## YSc5P6 (space group C2/m)
r2SCAN meta-GGA results
density of states at the Fermi level: 0.10 per eV per atom

## KCuO (space group I4/mmm), (001) biaxial strain, ε_∥ = +3%, ε_⊥ = 0
r2SCAN+D3(BJ) results
E(ε) − E(0): 9.570 meV/atom
average in-plane stress (σ_xx + σ_yy)/2 (tensile > 0): 2.480 GPa